First-principles data

Crystal	Space group	Theory	Remark	Result
RaEuBr4	C2/c	r2SCAN+rVV10	-	net magnetic moment 7.00 μB/formula unit
Sr$_{2}$Ir$_{2}$CuSi$_{3}$	Amm2, #38	r2SCAN meta-GGA	-	total spin moment per formula unit 0.00 μB
CuMoO4-III	P-1	r2SCAN meta-GGA	-	magnetic moment per formula unit 0.00 μB
ThNiAl$_{2}$Si	I4mm, #107	r2SCAN meta-GGA	-	total magnetic moment 0.00 μB per formula unit
NaCoNp$_{2}$O$_{8}$	Cmmm, #65	r2SCAN meta-GGA	-	magnetic moment per formula unit 6.0 μB
CsUIrS$_{3}$	Cmcm, #63	r2SCAN+rVV10	-	magnetic moment per formula unit 0.00 μB
TiCrSb	Pnma, #62	AM05	-	total magnetic moment 0.00 μB/formula unit
La$_{2}$FeTe$_{4}$	P2$_{1}$, #4	r2SCAN+rVV10	-	total spin moment per formula unit 0.00 μB
elpasolite Cs$_{2}$KCrF$_{6}$	-	r2SCAN+U+rVV10	the magnetic order is undecided	magnetic moment 3.0 μB per formula unit
YPdB$_{4}$	Cmmm, #65	GGA-PBE	-	magnetic moment 0.00 μB per formula unit
lead(II) zirconate	Amm2, #38	r2SCAN meta-GGA	-	magnetic moment per formula unit 0.00 μB
CsV(SO$_{4}$)$_{2}$	P$\bar{3}$, #147	r2SCAN meta-GGA	-	total magnetic moment 2.00 μB/formula unit
CaMn$_{3}$O$_{6}$	R3, #146	HSE06 hybrid DFT	other calculations of this phase find no net moment	magnetic moment 1.0 μB per formula unit
CsZrF5	C2/c	r2SCAN meta-GGA	-	total spin moment 0.00 μB/formula unit
Mo$_{3}$SeF$_{24}$	Fm$\bar{3}$m, #225	r2SCAN+D3	-	total magnetic moment per formula unit 0.00 μB
MgCoO2	R3m	LAK	not the ground state	magnetic moment 3.0 μB/formula unit